First-principles data

Compound	Symmetry	Method	Remark	Result
rhombohedral ordered ZnSe₀.₂₅S₀.₇₅	R3m	r2SCAN meta-GGA	signs depend on the cell's orientation	electronic part of the linear electro-optic coefficient r33 -1.82 pm/V; electronic part of the linear electro-optic coefficient r22 -1.25 pm/V; electronic part of the linear electro-optic coefficient r51 0.85 pm/V; electronic part of the linear electro-optic coefficient r13 0.85 pm/V
BIBO (B₃BiO₆)	-	r2SCAN meta-GGA	signs depend on the cell's orientation	electronic part of the linear electro-optic coefficient r61 0.31 pm/V; electronic part of the linear electro-optic coefficient r12 0.33 pm/V; electronic part of the linear electro-optic coefficient r41 0.89 pm/V; electronic part of the linear electro-optic coefficient r22 0.92 pm/V; electronic part of the linear electro-optic coefficient r63 0.83 pm/V; electronic part of the linear electro-optic coefficient r32 0.24 pm/V
hexagonal MoS₄Se₂W₂	P6̄m2	r2SCAN and r2SCAN+rVV10	signs depend on the cell's orientation	electronic part of the linear electro-optic coefficient r22 0.43 pm/V
triclinic F₇PSn	P1	r2SCAN and r2SCAN+rVV10	signs depend on the cell's orientation	electronic part of the linear electro-optic coefficient r11 -0.21 pm/V; electronic part of the linear electro-optic coefficient r31 0.08 pm/V; electronic part of the linear electro-optic coefficient r13 0.06 pm/V; electronic part of the linear electro-optic coefficient r53 0.08 pm/V; electronic part of the linear electro-optic coefficient r51 0.06 pm/V; electronic part of the linear electro-optic coefficient r33 -0.13 pm/V